First-principles data

When BaH2 (barium hydride) (Pnma) is calculated with rev-vdW-DF2, the cell volume (Z = 4) is 217.1 Å³.
When Cs2GePbSb2 (Cm) is calculated with DFT-HSE06, the unit cell volume (Z = 4) is 959.8 Å³ and the volume per atom is 39.99 Å³.
When B3In2N5 (Imm2) is calculated with DFT-PBEsol, the volume of the unit cell (20 atoms) is 178.1 Å³.
When Ru2W (P-3m1) is calculated with DFT-r2SCAN, the unit cell volume (3 atoms) is 43.88 Å³.
We ran r²SCAN+U on FeBO3 (ferric borate) (P63/mmc) and found that its unit cell volume is 115.2 Å³ and its number of atoms in the cell is 10.
When PbPdS4 (C2/m) is calculated with DFT (LDA), the unit-cell volume is 236.3 Å³ and the number of atoms in the cell is 12.
We ran DFT-PBE on monoclinic lithium carbonate and found that its unit cell volume (Z = 4) is 243.1 Å³.
When As2Ga4PSb (R3m) is calculated with HISS+SOC, the cell volume V (hexagonal axes) is 556.7 Å³ and the number of atoms in the cell is 24.
When GaSb3Se3Te3 (Pm) is calculated with rVV10, the cell volume V (10 atoms) is 299.6 Å³.
We ran vdW-DF3-opt1 on 1T-TaS2 (P-3m1) and found that its cell volume is 56.53 Å³ and its number of formula units Z is 1.
We ran OFR2 on CHfRuW (P-6m2) and found that its volume of the unit cell is 109.3 Å³ and its number of atoms in the cell is 8.
When As4HfNi4 (Pm) is calculated with r²SCAN+rVV10, the unit cell volume is 1040 Å³ and the number of formula units Z is 8.